First-principles data

Formula & Symmetry & Theory & Remark & Result \\
\hline
PbCs$_2$Br$_6$ & No. 225 & PET-OMat-S+D3(BJ) (machine-learned potential) & - & unit-cell volume 1327 Å³; number of atoms in the cell 36 \\
TiWMoReS8 & Pmm2 & PBE+D3(BJ) & - & volume of the unit cell 207.7 Å³; number of formula units Z 1; volume per atom 17.31 Å³ \\
Pt$_2$FeMn & No. 47 & MACE-MPA-0 (machine-learned potential) & not the ground state & volume of the unit cell 57.72 Å³; number of atoms in the cell 4 \\
TaV5Rh2 & P-4m2 & SCAN & - & cell volume 110.6 Å³; number of atoms in the cell 8 \\
La$_5$As$_2$O$_{10}$Br & No. 12 & r2SCAN & - & unit cell volume (36 atoms) 612.7 Å³; volume per atom 17.02 Å³ \\
HfTaSe4 & P-3m1 & rev-vdW-DF2 & - & unit-cell volume 139.3 Å³; number of formula units Z 1 \\
InAl$_4$P$_4$Sb & No. 82 & GFN1-xTB (tight binding) & - & unit cell volume (20 atoms) 453.7 Å³ \\
PbSeO4 & P21/c & PBEsol & - & unit-cell volume 359.4 Å³; number of atoms in the cell 24; volume per atom 14.97 Å³ \\
Nb$_2$Ba$_2$O$_7$ & No. 12 & r2SCAN & - & volume of the conventional unit cell (22 atoms) 449.1 Å³ \\
ZnPbSbF & No. 129 & PET-MAD-S 1.6 (machine-learned potential) & - & cell volume (Z = 2) 173.8 Å³; volume per atom 21.73 Å³ \\
RhPt$_2$ & No. 139 & HSE06 & - & conventional cell volume 87.62 Å³; number of atoms in the cell 6; volume per atom 14.60 Å³ \\
B2 CoTi & - & MEAM (force field) & - & cell volume V 24.93 Å³; number of atoms in the cell 2 \\
ZnPb$_2$SeTe$_2$ & No. 139 & PBEsol & - & cell volume V (12 atoms) 354.9 Å³ \\
Ag$_2$AuZr & No. 139 & optB88-vdW & - & unit cell volume 148.1 Å³; number of atoms in the cell 8; volume per atom 18.51 Å³ \\
monoclinic MgBaB2O5 & #5 & r2SCAN+D3(BJ) & - & unit cell volume 232.1 Å³; number of formula units Z 2; volume per atom 12.89 Å³ \\
Sc5Ge3 & P63/mcm & PBE+D3 & - & volume of the conventional unit cell 311.7 Å³; number of formula units Z 2; volume per atom 19.48 Å³ \\
InSb & C2/m & PBEsol & - & unit cell volume (4 atoms) 104.4 Å³ \\
ScIr3B4 & P63/m & PBE & - & cell volume V (Z = 2) 173.9 Å³; volume per atom 10.87 Å³ \\
MgCaCs$_2$I$_2$Br$_4$ & No. 139 & r2SCAN & - & cell volume V 744.5 Å³; number of atoms in the cell 20 \\
orthorhombic MnY2SbO7 & #74 & r2SCAN+U & - & cell volume V (44 atoms) 535.5 Å³ \\
W$_2$MnMgO$_8$ & No. 12 & PBE+U & - & volume of the conventional unit cell (Z = 4) 708.5 Å³ \\
Al$_6$Rh$_2$PtCo$_2$Ru & No. 25 & r2SCAN & - & unit cell volume (Z = 1) 153.0 Å³ \\
SrAlSn & P63/mmc & MACE-MPA-0 (machine-learned potential) & - & volume of the conventional unit cell 344.5 Å³; number of formula units Z 4 \\
IrRbS$_2$ & No. 166 & MACE-MPA-0 (machine-learned potential) & - & unit cell volume (hexagonal axes) 305.5 Å³; number of formula units Z 3; volume per atom 25.46 Å³ \\